Simulation summary

| compound | symmetry | case | theory | result | lab value |
|---|---|---|---|---|---|
| monoclinic RhAu₂Zn₆ | C2/m, No. 12 | - | r2SCAN | energy above the convex hull 6 meV per atom; cohesive energy 2.63 eV/atom; D(E_F) 0.23 per eV per atom; band-structure Sommerfeld coefficient γ_band 4.95 mJ/(mol K²); mass density 11.31 g/cm³; formation energy E_f calculated with spin–orbit coupling (SOC) -0.290 eV/atom | - |
| cubic Mg₃Zr₃N | Fd3̄m, No. 227 | - | r2SCAN | energy above the convex hull 93 meV per atom; cohesive energy 4.36 eV/atom; D(E_F) 0.68 per eV per atom; band-structure Sommerfeld coefficient γ_band 11.13 mJ/(mol K²); mass density 4.58 g/cm³ | - |
| Ag5AlS4 | I-4 | - | PET-MAD, harmonic, on a structure that the potential relaxed and DFT didn't | upper-to-lower edge frequency ratio of the lowest phonon band gap (machine-learning potential, 1 if no gap) 1.08; MLIP zero-point energy E_ZPE 30.7 meV per atom; MLIP vibrational entropy S_vib at 298 K 392 J/(mol K) | - |
| monoclinic AgSn₂Sb₃ | Cc, No. 9 | - | r2SCAN+rVV10, harmonic, at constant volume | harmonic phonon specific heat C_ph at 298 K using the r2SCAN functional 145.2 J/(mol K) | - |
| tetragonal CaNiSn | P4/nmm, No. 129 | -2% uniaxial strain along [001] | PBEsol+DMFT | electronic specific-heat coefficient γ 6.420 mJ/(mol K²) | - |
| γ′-Ni₃Ga | - | - | PBEsol+DMFT | electronic specific-heat coefficient γ 23.492 mJ/(mol K²) | Sommerfeld coefficient = 24 mJ/(mol K²) (Cu3Au type) |
| orthorhombic V₃B₄ | Immm, No. 71 | - | r2SCAN, harmonic | vib. entropy (298 K, r2SCAN) 75.6 J/(mol K); frequency of the top phonon branch at Γ at the r2SCAN level, ignoring LO-TO splitting 911 cm^-1; softest unstable phonon frequency calculated with the r2SCAN functional (negative, or 0 if there is none) 0 cm^-1; lowest optical phonon frequency ω_opt(Γ) in r2SCAN (< 0 if imaginary) 250 cm^-1; mean vibrational frequency from the r²SCAN functional 507 cm^-1; r2SCAN ZPE 94.3 meV per atom | - |
| monoclinic Sr₃PtZn₃ | C2/m, No. 12 | - | r2SCAN | energy above the convex hull 21 meV per atom; cohesive energy 2.66 eV/atom; D(E_F) 0.62 per eV per atom; band-structure Sommerfeld coefficient γ_band 10.15 mJ/(mol K²); mass density 5.69 g/cm³; formation energy E_f calculated with spin–orbit coupling (SOC) -0.437 eV/atom | - |
| rhombohedral NiAl₆ | R3̄, No. 148 | (101̄0) surface, 10.5 Å film | PBEsol+DMFT | electronic specific-heat coefficient γ 6.930 mJ/(mol K²) | - |
| Ag2MnCl6 | P21/c | - | r2SCAN+U | energy above the convex hull 18 meV per atom; D(E_F) 0.36 per eV per atom; band-structure Sommerfeld coefficient γ_band 7.56 mJ/(mol K²); mass density 3.67 g/cm³ | - |
| orthorhombic Ba₂Ag₅In₅ | Pmmm, No. 47 | - | r2SCAN | energy above the convex hull 89 meV per atom; cohesive energy 2.81 eV/atom; D(E_F) 0.46 per eV per atom; band-structure Sommerfeld coefficient γ_band 13.1 mJ/(mol K²); mass density 7.54 g/cm³ | - |
| Sr2ZnAsN | P21/m | - | r2SCAN | vibrational entropy S_vib at T = 50 K 18.0 J/(mol K); vibrational entropy S_vib at T = 100 K 58.5 J/(mol K); vibrational entropy S_vib at T = 200 K 123.0 J/(mol K); vibrational entropy S_vib at T = 298 K 167.0 J/(mol K); vibrational entropy S_vib at T = 600 K 250.0 J/(mol K); vibrational entropy S_vib at T = 1000 K 313.0 J/(mol K) | - |